First-principles data

At the r2SCANh level, monoclinic AgZnInSe3 in Cm, No. 8 shows a net magnetization of 0.00 μB/atom.
At the r2SCAN meta-GGA level, Ba2Ge5Si3O18 in P-6 (remark: signs depend on the cell's orientation) shows a clamped-ion electro-optic coefficient r22 of -0.10 pm/V and a clamped-ion electro-optic coefficient r11 of -0.02 pm/V.
At the HSE06 hybrid DFT level, trigonal La2Au4ZnSn in P-3m1, No. 164 shows a calculated band-gap energy of 0.00 eV.
According to r2SCAN meta-GGA, orthorhombic ordered Sb1.5P1.5AsAl in Imm2, No. 44 has a lowest zone-center optical phonon frequency (negative if imaginary) of -47.62 1/cm.
According to r2SCAN+rVV10, Sc5Si3(0001) (P63/mcm) covered by Th(111) (Fm-3m) has a W_sep of 2.36 J m-2, a shortest nearest-neighbor distance across the interface of 2.95 angstrom and a CPD of -0.36 eV.
According to r2SCAN+rVV10 shifted to the HSE06 gap, orthorhombic SrPb3S4 in Cmmm, No. 65 has a calculated blueshift of the absorption onset from the bandgap of 0.26 eV, a photon energy hν at the 10 per micron onset of direct absorption of 2.35 eV, an absorption coefficient at 589 nm from direct transitions of 6.2 per μm and a maximum theoretical PV efficiency for a 0.5-micrometer-thick absorber (direct absorption only) of 26.9 %.
According to derived from diffusion Monte Carlo on cohesion (with LDA's fixed nodes) and from the RPA on formation and cohesion (on r2SCAN's orbitals), rhombohedral Mg3Al2Se6 in R3, No. 146 has a cohesive-energy deficit in the random-phase approximation (RPA) of 0.20 eV atom⁻¹.
According to r2SCAN+SOC, electron carriers in chalcopyrite AgGaTe2 (remark: The undoped crystal's own electrons and holes change the coefficient by 10 μV/K or more up to 10¹⁸ per cm³ at 900 K, and the second set's often at heavier doping and lower temperature too. Those values hang on the gap, and on giving electrons and holes the same relaxation time. r2SCAN usually makes a gap too narrow. HSE06 gives these bands a gap of 1.05 eV) has a 300 K Seebeck coefficient when doped to 1e+18 carriers per cubic centimeter of -179 uV/K, a 300 K Seebeck coefficient when doped to 1e+19 carriers per cubic centimeter of -59 uV/K and a 300 K Seebeck coefficient when doped to 1e+20 carriers per cubic centimeter of -31 uV/K.
According to r2SCAN+rVV10, orthorhombic Na8Sb2Po in Immm, No. 71 has a distance to the convex hull of 9 meV atom⁻¹, an E_coh per atom of 2.21 eV atom⁻¹, a ρ of 3.44 g/cm3 and a DFT+SOC formation energy of -0.636 eV atom⁻¹.
At the DFT-LDA level, trigonal VTi3S4Te4 in P3m1, No. 156 shows a net magnetization of 0.06 μB/atom.
At the r2SCAN with HSE06 band edges level, CaSi on diamond(001) (remark: this method failed its lab check) shows a φBn of 4.03 eV and a φBp of 1.26 eV.
According to r2SCAN+U, triclinic Mg2FeV3O11 in P-1, No. 2 has a distance to the convex hull of 4 meV atom⁻¹ and a ρ of 3.49 g/cm3.
At the r2SCAN meta-GGA level, monoclinic K2NaHgF6 in P21/c, No. 14 shows a modulus of the sodium nuclear quadrupole coupling e²Qq/h of 4.02 MHz and a highest pure quadrupole resonance frequency of sodium of 2.07 MHz.
According to r2SCAN meta-GGA, Ca4Pt2Au in R-3m has an average volume per atom of 24.6 Å3/atom.
According to r2SCAN+U, beta-Cu2P2O7 in C2/m has a highest spin moment in any atom-centred sphere of 0.76 Bohr magnetons.
At the r2SCAN+rVV10 level, the 119Sn Mössbauer spectrum of AuScSnSe3 in Pnma shows an isomeric shift of Sn referred to CaSnO3 or SnO2 of 3.21 mm/s, a Sn quadrupole splitting of -1.12 mm/s, an electric field gradient Vzz at Sn of 12.8 ×10²¹ V/m² and a quadrupole asymmetry parameter for tin of 0.60.